[PBEsol] GaAl2SbP2 (P3m1): cell volume (Z = 1) = 138.4 Å³
[PET-MAD-S 1.6 (machine-learned potential)] vanadium molybdenum sulfide (VMoS5) (I4mm): volume of the unit cell = 421.8 Å³, number of atoms in the cell = 14, volume per atom = 30.13 Å³